Calculated properties

formula	space group	method	remark	result
Sn4SSeTe2	Pmm2	r²SCAN+SOC	-	volume of the unit cell 237.3 Å³; number of atoms in the cell 8; volume per atom 29.66 Å³
Ga5Al2Sb7	I-4m2	r2SCAN	-	volume of the unit cell (Z = 2) 814.2 Å³
MgZnGe	P63/mmc	HSEsol	-	volume of the unit cell (6 atoms) 110.6 Å³
Ca2IrO4	P-62m	r2SCAN	-	volume of the unit cell 252.0 Å³; number of atoms in the cell 21
BaCdSn2O6	R32	HSE06	-	volume of the unit cell (hexagonal axes) 397.0 Å³; number of formula units Z 3
Sc3Cu2Ga	P4/mmm	r2SCAN	-	volume of the unit cell (Z = 1) 105.2 Å³
ordered Ba0.5Sr0.5HfO3	P4/mmm	SevenNet-l3i5 (machine-learned potential)	-	volume of the unit cell (10 atoms) 145.2 Å³
Ba2MgBr6	P-3m1	WC	-	volume of the unit cell 297.3 Å³; number of formula units Z 1; volume per atom 33.03 Å³
Cu4Mg2TiSnS2Te6	Cm	PBEsol	-	volume of the unit cell (Z = 2) 834.6 Å³
Cr4GeO8	C2/m	PBE+U	-	volume of the unit cell (Z = 2) 304.2 Å³
MnP (manganese phosphide)	Pnma	SevenNet-0 (machine-learned potential)	-	volume of the unit cell 94.55 Å³; number of atoms in the cell 8; volume per atom 11.82 Å³
MgLa2	Cmcm	r²SCAN+D4	-	volume of the unit cell 402.0 Å³; number of formula units Z 4
TaRuNi4	F-43m	r2SCAN	doubtful	volume of the unit cell 287.0 Å³; number of atoms in the cell 24
BiVSiO6	P21/c	r²SCAN+rVV10	-	volume of the unit cell (Z = 4) 526.0 Å³; volume per atom 14.61 Å³
Se	P3121	PBE+D3(BJ)	-	volume of the unit cell 72.73 Å³; number of atoms in the cell 3
AlRh	Cmmm	r²SCAN+SOC	-	volume of the unit cell (Z = 2) 52.81 Å³
TeI4	I41/amd	optB86b-vdW	-	volume of the unit cell (80 atoms) 3325 Å³
Ta3P4	Imm2	r2SCAN	-	volume of the unit cell 226.7 Å³; number of atoms in the cell 14
GaInAs2	P4/mmm	PBE	-	volume of the unit cell 90.08 Å³; number of formula units Z 1
NbV7C8	P3m1	r2SCAN	-	volume of the unit cell 164.2 Å³; number of formula units Z 1
Re2Al2GeSi	P4mm	r2SCAN	-	volume of the unit cell (6 atoms) 83.40 Å³; volume per atom 13.90 Å³
ordered Li3Sb0.5As0.5	Amm2	PBEsol	-	volume of the unit cell (48 atoms) 849.6 Å³; volume per atom 17.70 Å³
Tl2WBr6	I4/m	r2SCAN	-	volume of the unit cell (18 atoms) 555.9 Å³
YRu2P2	I4/mmm	PBE	-	volume of the unit cell 157.5 Å³; number of formula units Z 2
ordered Al0.75Ga0.25N	P-43m	r2SCAN	-	volume of the unit cell 85.26 Å³; number of atoms in the cell 8
CuAu-ordered InGaSb2	P-4m2	PBE+D3(BJ)	-	volume of the unit cell 127.5 Å³; number of atoms in the cell 4
AgGaCl5	C2/m	r²SCAN+rVV10	-	volume of the unit cell 741.2 Å³; number of atoms in the cell 28
SnTaTe2	P-6m2	r²SCAN+rVV10	-	volume of the unit cell (Z = 1) 112.2 Å³
BaHf(BO3)2	R-3	r2SCAN	-	volume of the unit cell (hexagonal axes) 390.0 Å³; number of atoms in the cell 30; volume per atom 13.00 Å³
ScZrAsP	P4/nmm	r²SCAN+rVV10	-	volume of the unit cell 154.0 Å³; number of formula units Z 2
PbCdSnTe4	R3m	PBEsol	-	volume of the unit cell (hexagonal axes) 635.6 Å³; number of atoms in the cell 21; volume per atom 30.27 Å³
Mg3ZnO4	R-3m	r2SCAN	-	volume of the unit cell (hexagonal axes) 225.6 Å³; number of formula units Z 3